Calculated properties

When Te (R-3) (at 300 K) is calculated with r²SCAN+rVV10, the median speed (heat carriers along the best direction) is 0.97 km/s and the median lifetime (heat carriers along the best direction) is 7.6 ps.
When RbVCl3 (P63/mmc) (at 300 K) is calculated with r²SCAN+U+rVV10, the median speed (heat carriers along the worst direction) is 1.4 km/s and the median lifetime (heat carriers along the worst direction) is 2.0 ps.
We ran r²SCAN+U on MnOF (C2/m) (at 600 K) and found that its median speed (heat carriers along the worst direction) is 2.0 km/s and its median lifetime (heat carriers along the worst direction) is 2.0 ps.
We ran r²SCAN on LiNbO2 (R3m) (at 600 K) and found that its median speed (heat carriers along the best direction) is 4.4 km/s and its median lifetime (heat carriers along the best direction) is 1.8 ps.